DFT results

AgPt<sub>2</sub>Pd<sub>2</sub>La (Imm2); DFT (r2SCAN); conventional cell volume: 221.6 Å³; number of atoms in the cell: 12
AgLi<sub>4</sub>F<sub>5</sub> (R-3m); DFT (PBE); volume of the conventional unit cell (hexagonal axes, Z = 3): 288.0 Å³
Ni<sub>3</sub>Sr<sub>2</sub>O<sub>5</sub> (Cmmm); DFT (PBEsol) (remark: doubtful); unit cell volume: 252.2 Å³; number of atoms in the cell: 20
GaInSb<sub>2</sub> (P3m1); DFT (PBEsol); cell volume V: 126.3 Å³; number of formula units Z: 1
vanadium (V) (Im-3m); vdW-DF3-opt1; unit cell volume: 25.93 Å³; number of atoms in the cell: 2
Hg<sub>2</sub>Mg<sub>2</sub>Se<sub>3</sub>S (Pm); DFT (PBEsol); unit cell volume: 212.7 Å³; number of atoms in the cell: 8
Rh4Zn3As (P4/mmm); r²SCAN+rVV10; unit-cell volume (8 atoms): 106.2 Å³; volume per atom: 13.27 Å³
TaSnSe2 (P63/mmc); hybrid DFT (HSE06); volume of the unit cell (8 atoms): 186.3 Å³
zinc diphosphide (ZnP<sub>2</sub>) (Pna2<sub>1</sub>); DFT (LDA); volume of the conventional unit cell (Z = 4): 227.1 Å³
ThCr2Si2-type Pd<sub>2</sub>BaAs<sub>2</sub>; PET-MAD-S 1.6 (machine-learned potential); unit cell volume (Z = 2): 212.6 Å³
copper germanium telluride (Cu<sub>2</sub>GeTe<sub>3</sub>) (Cm); DFT (r2SCAN); conventional cell volume (12 atoms): 321.7 Å³
Ta<sub>4</sub>N<sub>5</sub> (I4/m); DFT (PBEsol); unit cell volume: 198.6 Å³; number of atoms in the cell: 18
ZnCu<sub>2</sub>GeTeS<sub>3</sub> (Cm); DFT (PBEsol); unit cell volume: 320.6 Å³; number of atoms in the cell: 16
CdCa<sub>2</sub>O<sub>3</sub> (Immm); MACE-MPA-0 (machine-learned potential); conventional cell volume: 166.5 Å³; number of atoms in the cell: 12
SrTa2O6 (P-3); DFT (PBE); unit cell volume: 133.2 Å³; number of atoms in the cell: 9; volume per atom: 14.80 Å³
AlCdB<sub>4</sub> (Immm); DFT (r2SCAN); volume of the unit cell: 118.0 Å³; number of formula units Z: 2
CrSc<sub>6</sub>S<sub>8</sub> (I4/mmm); DFT (r2SCAN); volume of the unit cell (30 atoms): 557.1 Å³
Au4AsP5 (Cm); PET-OMat-S (machine-learned potential); cell volume: 398.0 Å³; number of formula units Z: 2
rock-salt ThGe; r²SCAN+rVV10; unit cell volume: 223.8 Å³; number of atoms in the cell: 8
anatase titania (I4<sub>1</sub>/amd); PET-OMat-S (machine-learned potential); cell volume (Z = 4): 140.7 Å³
SrTeSe<sub>2</sub> (P4mm); hybrid DFT (HSE06); unit cell volume: 117.2 Å³; number of formula units Z: 1; volume per atom: 29.29 Å³
Pb<sub>2</sub>V (P6<sub>2</sub>22); MACE-MPA-0 (machine-learned potential); volume of the unit cell: 222.6 Å³; number of atoms in the cell: 9; volume per atom: 24.73 Å³
PbCO<sub>2</sub>Cl (C2/m); SevenNet-0 (machine-learned potential); conventional cell volume: 346.2 Å³; number of atoms in the cell: 20; volume per atom: 17.31 Å³
CdHg<sub>2</sub>Te<sub>2</sub>Se (Cmc2<sub>1</sub>); r²SCAN+rVV10; unit cell volume: 782.4 Å³; number of formula units Z: 4
HfZrAl2 (Amm2); DFT (LDA); cell volume V (8 atoms): 147.1 Å³; volume per atom: 18.39 Å³
CdKSb (P6<sub>3</sub>/mmc); hybrid DFT (HSE06); cell volume (Z = 2): 210.9 Å³
silver hydride (AgH) (P6<sub>3</sub>mc); vdW-DF; conventional cell volume (4 atoms): 49.53 Å³
Hf<sub>2</sub>SSe<sub>3</sub> (P-3m1); r²SCAN+D3(BJ); unit-cell volume (12 atoms): 293.2 Å³; volume per atom: 24.44 Å³
Ag2ScSn3Te6 (C2/m); r²SCAN+rVV10; cell volume V: 683.5 Å³; number of formula units Z: 2; volume per atom: 28.48 Å³
Al<sub>6</sub>InP<sub>7</sub> (Imm2); DFT (r2SCAN); cell volume V (28 atoms): 593.8 Å³
C<sub>9</sub>H<sub>6</sub>FNO<sub>3</sub>S (P-1); r²SCAN+D3(BJ)-ATM; unit cell volume (Z = 2): 443.8 Å³
Zn<sub>2</sub>PtBaSi (I4mm); DFT (LDA); cell volume V (Z = 2): 193.4 Å³; volume per atom: 19.34 Å³